First-principles data

r2SCAN+rVV10 predicts that Ruddlesden-Popper Al2La2SrO7 has a unit cell volume of 287.3 Å³ and a number of atoms in the cell of 24.
r2SCAN predicts that tetragonal CdLi2SiSe4 in #82 has a unit cell volume (Z = 2) of 389.0 Å³.
r2SCAN predicts that CoPt12Sn3 in P4/mmm has a unit cell volume of 253.9 Å³ and a number of formula units Z of 1.
r2SCAN gives triclinic MoW4Ta in #2 a unit cell volume (6 atoms) of 96.83 Å³ and a volume per atom of 16.14 Å³.
PET-OMAD-S (machine-learned potential) predicts that MgCdCu3Sn in P63mc has a unit cell volume (12 atoms) of 190.3 Å³ and a volume per atom of 15.86 Å³.
r2SCAN gives monoclinic GdSbO4 in #15 a unit cell volume (Z = 4) of 306.5 Å³ and a volume per atom of 12.77 Å³.
SevenNet-0 (machine-learned potential) predicts that orthorhombic ordered Sc0.6In0.4N in #71 has a unit cell volume of 242.1 Å³, a number of atoms in the cell of 20 and a volume per atom of 12.11 Å³.
PET-OMat-S (machine-learned potential) predicts that monoclinic NbRb2CsSe3Te in #8 has a unit cell volume of 667.9 Å³ and a number of atoms in the cell of 16.
r2SCAN+rVV10 gives monoclinic YH2Br in #11 a unit cell volume of 125.0 Å³, a number of formula units Z of 2 and a volume per atom of 15.63 Å³.
PET-OMat-S (machine-learned potential) predicts that rhombohedral NiCoSi4 in #166 has a unit cell volume (hexagonal axes) of 467.1 Å³ and a number of formula units Z of 6.
HSE06+D3(BJ) gives C2H8ClNOPb in P-1 a unit cell volume of 360.4 Å³ and a number of atoms in the cell of 28.
r2SCAN predicts that tetragonal CoTiLa in #129 has a unit cell volume (6 atoms) of 118.4 Å³ and a volume per atom of 19.74 Å³.
r2SCAN+rVV10 predicts that tetragonal PtPdSi in #129 has a unit cell volume (Z = 2) of 89.34 Å³.
r2SCAN gives tetragonal FeTiGe2 in #129 a unit cell volume of 119.5 Å³ and a number of formula units Z of 2.
PBE predicts that HfSi2O6 in C222 has a unit cell volume (18 atoms) of 306.5 Å³.
r2SCAN-L gives rhombohedral GaNiMgSr in #160 a unit cell volume (hexagonal axes, 12 atoms) of 277.2 Å³.
r2SCAN gives Zr3Ru3As2Se in P-62m a unit cell volume of 148.1 Å³ and a number of formula units Z of 1.
PBE gives AuCuCd4Sn4 in C2 a unit cell volume (20 atoms) of 483.8 Å³ and a volume per atom of 24.19 Å³.
PBEsol gives orthorhombic Pt3Ta in #59 a unit cell volume of 123.0 Å³, a number of formula units Z of 2 and a volume per atom of 15.37 Å³.
r2SCAN predicts that SrLaIn in P3m1 has a unit cell volume of 212.8 Å³ and a number of atoms in the cell of 6.
PBEsol gives B3 magnesium sulfide a unit cell volume (Z = 4) of 180.2 Å³.
r2SCAN predicts that orthorhombic Co3Si in #47 has a unit cell volume of 511.2 Å³ and a number of formula units Z of 12.
SevenNet-l3i5 (machine-learned potential) gives tetragonal PdPtCo2 in #129 a unit cell volume of 107.3 Å³ and a number of formula units Z of 2.
r2SCAN+rVV10 predicts that rhombohedral PaHICl in #160 has a unit cell volume (hexagonal axes) of 288.4 Å³ and a number of formula units Z of 3.